{"compound": "AgNi8CuSn2", "space_group": "P3m1", "method": "HSE06", "volume of the unit cell [Å³]": 151.3, "number of atoms in the cell": 12}